Simulation summary

r2SCAN gives B3 BeSe a cell volume (Z = 4) of 137.6 Å³.

EAM (force field) gives Ti3MoCu2 intermetallic (space group P4/mmm) (remark: doubtful: it relaxed to a cell whose proportions differ from the given one's by over 8%) a cell volume of 92.49 Å³ and a number of atoms in the cell of 6.

r2SCAN gives RuIn3 (space group P42/mnm) a cell volume of 359.8 Å³ and a number of formula units Z of 4.

r2SCAN predicts that scandium yttrium aluminum nitride (Sc3YAlN5) (space group I4mm) has a cell volume of 232.6 Å³ and a number of formula units Z of 2.

SevenNet-0 (machine-learned potential) predicts that NbSiC2 (space group P-4m2) has a cell volume (4 atoms) of 49.54 Å³ and a volume per atom of 12.38 Å³.

PBEsol predicts that VMo5Ni2 intermetallic (space group P-4m2) has a cell volume (Z = 1) of 110.4 Å³.

optB86b-vdW predicts that HgB4N4 (space group P-6m2) has a cell volume (9 atoms) of 145.3 Å³ and a volume per atom of 16.14 Å³.

HSE06 predicts that GeO2 (space group Fddd) has a cell volume of 2700 Å³ and a number of atoms in the cell of 192.

r2SCAN+U gives chromium titanium oxide (CrTiO3) (space group R3c) a cell volume (hexagonal axes, Z = 6) of 306.6 Å³ and a volume per atom of 10.22 Å³.

PET-OMat-S+D3(BJ) (machine-learned potential) predicts that zirconium tin sulfide (ZrSnS4) (space group Cm) has a cell volume of 268.3 Å³ and a number of atoms in the cell of 12.

PET-OMat-S (machine-learned potential) predicts that In2GaP3 (space group P3m1) has a cell volume of 147.5 Å³ and a number of atoms in the cell of 6.

r2SCAN gives copper rhodium germanide (Cu3Rh4Ge2) (space group P-3m1) a cell volume of 117.2 Å³ and a number of atoms in the cell of 9.

rVV10 predicts that MgBiSbF12 (space group P1) has a cell volume (Z = 1) of 205.3 Å³.

vdW-DF-C09 predicts that α-LiAlO2 has a cell volume (hexagonal axes) of 98.72 Å³, a number of formula units Z of 3 and a volume per atom of 8.227 Å³.

OFR2 gives IrNiPb4 intermetallic (space group P4/mmm) a cell volume of 139.9 Å³ and a number of atoms in the cell of 6.

rSCAN gives HfAuAl intermetallic (space group F-43m) a cell volume of 242.7 Å³, a number of atoms in the cell of 12 and a volume per atom of 20.22 Å³.

MACE-MPA-0 (machine-learned potential) gives iron nickel oxide (FeNiO2) (space group P4/mmm) a cell volume (4 atoms) of 40.99 Å³.

r2SCAN gives barium strontium gold oxide (BaSrAu2O8) (space group P1) a cell volume of 183.8 Å³ and a number of atoms in the cell of 12.

r2SCAN predicts that V4NiGeC2 (space group P-6m2) has a cell volume of 90.00 Å³, a number of atoms in the cell of 8 and a volume per atom of 11.25 Å³.

MACE-MPA-0 (machine-learned potential) gives Hf2TaC3 (space group C2/m) a cell volume (12 atoms) of 144.1 Å³ and a volume per atom of 12.01 Å³.

r2SCAN predicts that Y2CSe (space group R-3m) has a cell volume (hexagonal axes) of 242.5 Å³ and a number of atoms in the cell of 12.

MACE-MPA-0 (machine-learned potential) gives sodium tantalum selenide (Na3TaSe4) (space group I-42m) a cell volume (16 atoms) of 523.9 Å³.

PBE predicts that rock-salt RbF (space group Fm-3m) has a cell volume of 188.9 Å³ and a number of formula units Z of 4.

HSE06+D3 gives hafnium selenide (HfSe2) (space group P-3m1) a cell volume of 71.10 Å³ and a number of atoms in the cell of 3.